{"compound": "Ba2ZnTeO6", "space_group": "R-3m", "system": "Ba vacancy, site 6c at 0 0 0.28, in the growth that favours it most", "method": "r2SCAN with HSE06 band edges", "remark": "The perfect crystal gains by a distortion that a defect or a carrier set off in another calculation, so it is probably unstable at 0 K, and these numbers are for the undistorted form", "E_form at the VBM (q = +2) [eV]": 3.71, "E_form at the VBM (q = +1) [eV]": 3.28, "E_form at the VBM (q = -1) [eV]": 4.46, "E_form at the VBM (q = -2) [eV]": 5.47}